We ran r2SCAN on trigonal CaO6SeTi (P-31c) and found that its electron density of states mass is 1.5 m_e, its effective density of conduction states at 300 K is 4.8e+19 per cm³, its distance to the next conduction band is 0.00 eV, its hole mass is 6.0 m_e, its hole density of states mass is 10 m_e and its effective density of valence states at 300 K is 8.5e+20 per cm³. When a S-site vacancy (V_S) in monoclinic Cu2MgSSe3Si (Cm) is calculated with DD-RSH-CAM, the transition level above valence band (+2/0) is 0.90 eV and the transition level below conduction band (+2/0) is 1.96 eV.